{"compound": "CaPdN", "space_group": "P42/mmc", "method": "SevenNet-l3i5 (machine-learned potential)", "unit-cell volume (6 atoms) [Å³]": 99.63, "volume per atom [Å³]": 16.61}